Formula, Space group, System, Functional, Remark, Result
K-phase YSiO2N, "C2/c, no. 15", "point defect Al_Si, site 8f at 0.2 0.21 0.12, in the growth that favours it most", r2SCAN with HSE06 band edges, "further charges may be stable; By its imaginary polar vibration the perfect crystal would distort at 0 K, and these numbers are for the undistorted form", energy of formation for net charge 0 with the electron chemical potential at the VBM 3.06 eV; energy of formation for net charge -1 with the electron chemical potential at the VBM 4.12 eV
hexagonal K3 Li1 O9 Os2, "P63/mmc, no. 194", -, DFT-r2SCAN, -, electronic density of states N(E_F) with SO coupling 0.31 per eV per atom; cohesive energy with SOC 4.58 eV atom⁻¹
trigonal Ba1 Cu2 Mg1 P2, "P-3m1, no. 164", -, PET-MAD-S 1.6 (machine-learned potential), -, V/N 18.6 Å3/atom
Ta3Nb2Au, P4/mmm, -, DFT-r2SCAN, -, ratio of absorption cross-section to particle volume for a small sphere suspended in water at wavelengths of 400 to 700 nm 15 μm²/μm³; ratio of absorption cross-section to particle volume for a small sphere suspended in water at wavelengths of 700 to 1350 nm 3.9 μm²/μm³
tetragonal Au1 Hf1 Pd1, "P4/nmm, no. 129", -, DFT-r2SCAN, -, Fermi-level DOS projected onto Hf 5d orbitals (per eV per Hf atom) 0.47; Fermi-level DOS projected onto Pd 4d orbitals (per eV per Pd atom) 0.093; Fermi-level DOS projected onto Au 5d orbitals (per eV per Au atom) 0.035
Ti6AuZn, Pm-3, -, DFT-r2SCAN, -, calculated band gap 0.00 eV
monoclinic B4 Cu1 Lu2 O10, "P21/c, no. 14", -, DFT-r2SCAN, -, bulk modulus B 208 GPa
monoclinic Al1 Pt2 Si1, "P21/m, no. 11", -, r2SCAN-L, doubtful: it includes the strain energy of another functional's geometry, E_form -0.77 eV atom⁻¹
orthorhombic B4 Nb1 Ti1, "Immm, no. 71", -, DFT-r2SCAN, -, "plasma energy ħω_p (r2SCAN) 6.68 eV; electrical resistivity of a square nanowire 8 nm wide at room temperature (r2SCAN) 16.6 micro-ohm cm; electrical resistivity due to phonon scattering at 77 K, calculated with Ziman's formula and the r2SCAN functional 0.27 micro-ohm cm; r2SCAN Drude scattering time τ at room temperature 18.4 fs; temperature coefficient of the phonon-limited resistivity at room temperature in r2SCAN 0.504 % per K; resistivity anisotropy ρ_max/ρ_min (r2SCAN) 1.13"
orthorhombic Bi1 Pd14 Pt1, "Amm2, no. 38", -, DFT-r2SCAN, -, Drude plasma frequency 3.04 eV; rms electron group velocity at E_F 2.00 ×10⁵ m/s; ρλ 13.0 ×10⁻¹⁶ Ω m²; min. plasma freq. 2.45 eV; max. plasma freq. 3.40 eV; ρλ product along the best axis 10.6 ×10⁻¹⁶ Ω m²
trigonal Al1 Li1 O8 W2, "P-3m1, no. 164", -, PBEsol0, -, calculated band gap 6.86 eV
tetragonal Fe2 Sc1 Ti1, "P4/mmm, no. 123", -, LDA (VWN), -, net magnetic moment μ 0.06 μ_B/atom
monoclinic F7 Ge1 In1, "P21, no. 4", at 600 K, DFT-r2SCAN, -, frequency ω at which the normalized cumulative κ_L reaches 50% 61 cm-1; frequency ω at which the normalized cumulative κ_L reaches 90% 516 cm-1
orthorhombic In4 Ir1 S1, "Imma, no. 74", -, DFT-r2SCAN, -, E_form -0.32 eV atom⁻¹
Sc2In2AlN5, R-3m, -, DFT-HSE06, -, lattice constant a 3.169 Å; lattice constant c 38.48 Å; mass density 6.201 g/cm³; nearest-neighbor distance averaged over all atoms 2.217 Å
monoclinic Ag2 Hg1 Se1 Si1 Te3, "Cm, no. 8", -, DFT-HSE06, -, calculated E_g (direct) 0.93 eV; calculated energy gap including spin-orbit interaction 0.80 eV; calculated lowest direct bandgap including spin-orbit interaction 0.80 eV